At the r²SCAN+rVV10 level, Ga7Se10 (space group R32, #155) shows an energy above hull (E_hull) of 3 meV/atom, an atomization energy per atom of 3.53 eV/atom and a ρ of 4.98 g/cm3.
At the MACE-MPA-0 (machine-learned potential) level, L12 Fe3Pt (space group Pm-3m) (-1.5% biaxial strain in the (111) plane) shows an E(ε) − E(0) of 6.099 meV/atom and an average in-plane normal stress (+ tensile, − compressive) of -5.161 GPa.
According to r²SCAN+U, MnAuO3 (space group P2_1/m, #11) (calculated at 600 K) has a median free path ℓ of the phonons that carry heat of 31 nm, a median velocity of the phonons responsible for heat conduction of 2.8 km s⁻¹ and a median phonon lifetime (heat-carrying modes) of 11 ps.
At the r²SCAN+rVV10 level, ZrCl4 (space group P2/c) shows a splitting of the top two valence bands of 0.00 eV.
At the hybrid DFT (HSE06) level, a neutral vacant Se site (site 3 of 4) in a sheet of Zr3TaSe8 (pure-element reservoirs, 36-atom supercell) (remark: doubtful: it includes the strain energy of another functional's geometry) shows a ΔEf of 2.44 eV.
At the r²SCAN+U level, Zn2Cr2O7 (space group C2/c, #15) shows a D(EF) of 0.042 per eV per atom.
According to DFT (r2SCAN), Gd2Ni7 (space group R-3m, #166) has a N_5d(EF) of Gd in states/(eV·Gd atom) of 0.37, a N_4f(EF) of Gd in states/(eV·Gd atom) of 0.018 and a N_3d(EF) of Ni in states/(eV·Ni atom) of 0.73.
According to r²SCAN+SOC, n-type carriers in AgC6F5 (space group Cmcm, #63) has a thermoelectric power at 900 K and a carrier density of 1e+18 cm⁻³ of -782 uV/K, a thermoelectric power at 900 K and a carrier density of 1e+19 cm⁻³ of -584 uV/K, a thermoelectric power at 900 K and a carrier density of 1e+20 cm⁻³ of -385 uV/K and a thermoelectric power at 900 K and a carrier density of 1e+21 cm⁻³ of -184 uV/K.
At the r²SCAN with HSE06 band edges level, a film of Hf on β-Ga2O3(010) (remark: this method failed its lab check) shows a φBn of 0.14 eV and a φBp of 4.04 eV.
At the r²SCAN+rVV10 level, UNpBr6 (space group C2/m, #12) shows an energy above hull (E_hull) of 106 meV/atom, an atomization energy per atom of 4.23 eV/atom, a ρ of 5.47 g/cm3 and a ΔHf (incl. SOC) of -1.704 eV/atom.
According to r²SCAN+rVV10, C12H32Au2Cl8N2O6 (space group P-1) has an effective mass of holes in the [1−10] direction of 12 m_e.
At the DFT (r2SCAN) level, BiSc6Se2S3 (space group C2/m, #12) shows a DOS at EF with SOC of 0.42 per eV per atom.
According to r²SCAN+U, NaCoMnCl6 (space group C2/c, #15) has an effective hole mass parallel to a of 5.5 m_e and a b-axis hole mass mh,b of 16 m_e.
According to r²SCAN+rVV10, Y6IrTe5 (space group C2/m, #12) has a site-projected magnetic moment of Ir of -0.04 μ_B.
At the DFT (r2SCAN) level, ScIr2Ga4 (space group R-3m) shows a scandium 3d occupation number per atom of 2.0, a scandium 3d band centre (filled states only, Fermi level at zero) of -2.66 eV, an iridium 5d occupation number per atom of 8.1, an iridium 5d band centre (filled states only, Fermi level at zero) of -2.95 eV, a gallium 4s occupation number per atom of 1.1 and a gallium 4s band centre (filled states only, Fermi level at zero) of -7.16 eV.
At the DFT (r2SCAN) level, V4MoS8 (space group P6_3/mmc, #194) shows a second-order elastic constant C11 of 174 GPa, a second-order elastic constant C12 of 30.6 GPa, a second-order elastic constant C13 of 35.6 GPa, a second-order elastic constant C33 of 151 GPa and a second-order elastic constant C44 of 60.6 GPa.